First-principles data

* bct In, under +1.5% shear between [001] and [100]: PBE calculated band gap 0.00 eV [lab value: unstrained In (I4/mmm): band gap = 0 eV (a metal, no gap)]
* L12 ScIr3 (Pm-3m): r2SCAN formation energy from the elements -0.66 eV atom⁻¹
* Cs2PbHgTe4 (I-42m): HSE06 calculated direct gap Eg^dir 1.14 eV
* Al₂Ba (Fd-3m): r²SCAN+rVV10 volume 25.3 Å³ per atom
* Ce3PaSc2 (I41/amd): r2SCAN density ρ 7.88 g cm⁻³, energy relative to competing phases 98 meV atom⁻¹, atomisation energy per atom 4.29 eV atom⁻¹, total density of states (TDOS) at EF 1.78 per eV per atom
* B₅PS₄ (P3m1): HSE06 calculated direct gap Eg^dir 3.47 eV, density ρ 2.37 g cm⁻³
* KH2ClF6 (P-1): HSE06 formation energy from the elements -1.50 eV atom⁻¹
* Gd2MgPd2 (P4/mbm): PBE maximum local magnetic moment 6.98 μ_B, μ0M 0.00 T, modulus of the electron spin polarization P(EF) 0.0 %, magnetic energy difference ΔE = E_other − EFM (lowest-energy other order) -18 meV per magnetic atom